Calculated properties

1. cobalt monosilicide (P21/c): DFT-r2SCAN volume 10.6 Å³/atom
2. Sr2MnO3 (Immm): DFT-PBEsol B_0 101 GPa
3. YVGe (P4/nmm): DFT-r2SCAN elastic modulus c11 156 GPa, elastic modulus c12 101 GPa, elastic modulus c13 60.4 GPa, elastic modulus c33 161 GPa, elastic modulus c44 73.5 GPa, elastic modulus c66 104 GPa
4. orthorhombic digallium triselenide, for T = 300 K: r2SCAN+rVV10 frequency at 50% cumulative lattice thermal conductivity 47 1/cm, frequency at 90% cumulative lattice thermal conductivity 94 1/cm
5. ZnMgSe (81.25% Zn)/Ge interface (substrate: Ge(110)): HSE06 with spin–orbit coupling (remark: this method failed a lab check: barrier for electrons) conduction band lineup (Ge measured from Zn0.8125Mg0.1875Se) -0.094 eV
6. C15H16N2O3S (P-1): r2SCAN+rVV10 volume 9.4 Å³/atom
7. cubic GaN(110) on top of cubic C(110): r2SCAN+rVV10 with HSE06 band edges valence band lineup (GaN measured from C) -0.99 eV, conduction band lineup (GaN measured from C) -3.29 eV [observed: C on GaN: Schottky barrier for holes = 1.68 eV (film, 6.9e+17 carriers per cm³, p-type; CVD monolayer graphene contact annealed at 550 C; thermionic field emission fit, contact resistance vs temperature), Schottky barrier for electrons = 0.73 eV (transferred CVD graphene contact, zero bias, thermionic emission J-V-T)]
8. BaZnGa2 (R-3m): DFT-r2SCAN volume 25.2 Å³/atom